Computed values

Sc₃ZrN₄ (space group No. 221), spin-orbit: if heavy by isotropic Eliashberg theory in r2SCAN -> r2SCAN superconducting transition temperature from isotropic Eliashberg theory including any spin-orbit correction 0.0 K
HfTiN₂ (space group No. 166), spin-orbit: if heavy by Eliashberg theory (on r2SCAN's linear response, with PBEsol's spin-orbit correction) -> r2SCAN superconducting transition temperature from isotropic Eliashberg theory including any spin-orbit correction 10.6 K, T_c (anisotropic Eliashberg, r2SCAN, any SOC correction included) 11.4 K, r2SCAN electron-phonon coupling constant λ including any spin-orbit correction 0.80, logarithmic moment ω_log of the Eliashberg spectral function at the r2SCAN level, after any spin-orbit correction 26.8 meV, Sommerfeld coefficient γ (r2SCAN, SOC-corrected where applicable) 6.57 mJ/(mol K²), clean-limit λ_L (r2SCAN, SOC-corrected where applicable) 38 nm